Calculated properties

1. In6AlSb7 in I-4m2, no. 119, neutral Sb-site vacancy (site 2 of 4), periodic cell with 28 atoms: HSE06 calculated energy gap between occupied and unoccupied states 0.000 eV
2. Ga8PAs4Sb3 in Cm, no. 8, neutral As-site vacancy (site 4 of 4), periodic cell with 32 atoms: LDA calculated energy gap between occupied and unoccupied states 0.000 eV
3. clinopyroxene MgGeO3 in C2/c, Ru substituting for Ge, 1 in 8: r2SCAN calculated energy gap between occupied and unoccupied states 1.197 eV
4. In3Ga3N2As4 in Cm, no. 8, neutral As-site vacancy (site 3 of 3), periodic cell with 36 atoms: optB86b-vdW calculated energy gap between occupied and unoccupied states 0.000 eV
5. In3Ga4P6As in Cm, neutral As-on-Ga antisite (site 4 of 4), 28-atom cell: PBEsol calculated energy gap between occupied and unoccupied states 0.134 eV
6. Nb2Mn3Ir in P6_3/mmc, no. 194, neutral antisite Ir on the Mn sublattice, periodic cell with 36 atoms: HSE06 calculated energy gap between occupied and unoccupied states 0.000 eV
7. IrRh5S8 in I-4m2, no. 119, neutral C interstitial, periodic cell with 28 atoms: r2SCAN-L calculated energy gap between occupied and unoccupied states 0.000 eV
8. Pb3SnS4 in Pm, no. 6: LDA calculated energy gap between occupied and unoccupied states 0.057 eV
9. MgZn2WO6 in R3, neutral Zn vacancy (6-fold site), 40-atom cell: PBEsol calculated energy gap between occupied and unoccupied states 0.000 eV
10. YScAs2O8 in I-4m2, neutral As vacancy (site 2 of 2), 36-atom cell: DD-RSH-CAM calculated energy gap between occupied and unoccupied states 1.750 eV, net spin magnetization integrated over the cell 1 Bohr magnetons, maximum atom-resolved spin moment 0.283 Bohr magnetons
11. In7As6Sb in P1, no. 1: HSE06 calculated energy gap between occupied and unoccupied states 0.171 eV
12. YSc3C2S2 in P3m1, no. 156, As incorporated on the S sublattice (next to 3 Sc and 3 Y), As doping level: 25%: BLYP calculated energy gap between occupied and unoccupied states 0.000 eV